Computed values

compound; space group; method; result
BaCu2Si3; Cmcm, no. 63; r2SCAN; "unscreened Drude plasma energy 3.69 eV; minimum Drude plasma frequency over polarization directions 2.80 eV; lowest bulk plasmon energy 13.52 eV; solar absorptance of an opaque sample 47 %; visible transmittance T_vis at a film thickness of 10 nm 27 %; bandwidth of hyperbolic dispersion 0.00 eV"
BaCu2Zn2; C2/c, no. 15; r2SCAN; "unscreened Drude plasma energy 3.66 eV; minimum Drude plasma frequency over polarization directions 3.49 eV; lowest bulk plasmon energy 10.15 eV; plasmonic quality factor −ε_1/ε_2 at 633 nm 0.64; solar absorptance of an opaque sample 35 %; visible transmittance T_vis at a film thickness of 10 nm 38 %"
Y3MgRh2; Ibam, no. 72; r2SCAN; "unscreened Drude plasma energy 2.70 eV; minimum Drude plasma frequency over polarization directions 2.35 eV; lowest bulk plasmon energy 11.08 eV; plasmonic quality factor −ε_1/ε_2 at 633 nm 0.28; solar absorptance of an opaque sample 44 %; visible transmittance T_vis at a film thickness of 10 nm 34 %"
YScNi2B2C2; P4mm; r2SCAN; "unscreened Drude plasma energy 3.31 eV; minimum Drude plasma frequency over polarization directions 3.22 eV; lowest bulk plasmon energy 13.30 eV; solar absorptance of an opaque sample 50 %; visible transmittance T_vis at a film thickness of 10 nm 26 %; bandwidth of hyperbolic dispersion 0.00 eV"
Nb2RhZn; P4/mmm; r2SCAN; "unscreened Drude plasma energy 5.90 eV; minimum Drude plasma frequency over polarization directions 5.56 eV; lowest bulk plasmon energy 14.40 eV; plasmonic quality factor −ε_1/ε_2 at 633 nm 0.71; solar absorptance of an opaque sample 32 %; visible transmittance T_vis at a film thickness of 10 nm 24 %"
Ta6Mo5Zn; Immm, no. 71; r2SCAN; "unscreened Drude plasma energy 4.41 eV; minimum Drude plasma frequency over polarization directions 4.07 eV; lowest bulk plasmon energy 23.01 eV; plasmonic quality factor −ε_1/ε_2 at 633 nm 0.04; solar absorptance of an opaque sample 37 %; visible transmittance T_vis at a film thickness of 10 nm 17 %"
Ca2Au2Al6Si3; I4mm, no. 107; r2SCAN; "unscreened Drude plasma energy 3.86 eV; minimum Drude plasma frequency over polarization directions 1.52 eV; lowest bulk plasmon energy 14.70 eV; solar absorptance of an opaque sample 41 %; visible transmittance T_vis at a film thickness of 10 nm 19 %; bandwidth of hyperbolic dispersion 0.00 eV"
BaPtAuBiSb; P21/m, no. 11; r2SCAN+rVV10; "unscreened Drude plasma energy 4.00 eV; minimum Drude plasma frequency over polarization directions 3.11 eV; lowest bulk plasmon energy 11.84 eV; plasmonic quality factor −ε_1/ε_2 at 633 nm 0.18; solar absorptance of an opaque sample 45 %; visible transmittance T_vis at a film thickness of 10 nm 36 %"
TiMoAl6; P4/mmm; r2SCAN; "unscreened Drude plasma energy 1.97 eV; lowest bulk plasmon energy 17.66 eV; solar absorptance of an opaque sample 47 %; visible transmittance T_vis at a film thickness of 10 nm 20 %; bandwidth of hyperbolic dispersion 0.00 eV; mean imaginary part of the interband dielectric function from 800 to 2500 nm 21"
Cs3Y2ThS6; C2/m, no. 12; r2SCAN+rVV10; "unscreened Drude plasma energy 2.24 eV; minimum Drude plasma frequency over polarization directions 1.95 eV; lowest bulk plasmon energy 1.00 eV; width of the transparency window above the plasmon 0.24 eV; solar absorptance of an opaque sample 82 %; visible transmittance T_vis at a film thickness of 10 nm 93 %"
Mg4Pd5Cu; P4/mmm, no. 123; r2SCAN; "unscreened Drude plasma energy 5.68 eV; minimum Drude plasma frequency over polarization directions 4.43 eV; lowest bulk plasmon energy 12.88 eV; plasmonic quality factor −ε_1/ε_2 at 633 nm 0.99; solar absorptance of an opaque sample 29 %; visible transmittance T_vis at a film thickness of 10 nm 37 %"
CaAu4As; F-43m; r2SCAN; "unscreened Drude plasma energy 3.40 eV; lowest bulk plasmon energy 10.30 eV; onset of interband transitions 0.34 eV; solar absorptance of an opaque sample 50 %; visible transmittance T_vis at a film thickness of 10 nm 17 %; mean imaginary part of the interband dielectric function from 800 to 2500 nm 19"